Computed values

We ran r²SCAN+rVV10 on orthorhombic BaZn₅ (Cmcm) and found that its unit-cell volume (24 atoms) is 462.7 Å³. We ran LDA on monoclinic YCI (C2/m) and found that its volume of the conventional unit cell (Z = 4) is 277.4 Å³ and its volume per atom is 23.11 Å³. When monoclinic GaAlO₃ (Cc) is calculated with SevenNet-0+D3(BJ) (machine-learned potential), the conventional cell volume is 278.2 Å³ and the number of formula units Z is 4. We ran PBEsol on Ta4AlC3 (P63/mmc) and found that its unit cell volume is 201.8 Å³ and its number of atoms in the cell is 16. We ran PET-MAD-S 1.6 (machine-learned potential) on Cs2InGaSe4 (C2) and found that its conventional cell volume (16 atoms) is 582.3 Å³. We ran PBEsol on wurtzite BN and found that its volume of the unit cell is 23.53 Å³ and its number of atoms in the cell is 4. When monoclinic Pt₈PTe₇ (Cm) is calculated with r²SCAN, the volume of the conventional unit cell is 748.2 Å³ and the number of atoms in the cell is 32. When S (P3221) is calculated with HSE06+D3, the unit cell volume is 241.5 Å³ and the number of atoms in the cell is 9.